DFT results

compound & method & bulk modulus [GPa] \\
\hline
thortveitite-type cadmium pyroarsenate & r2SCAN & 105 \\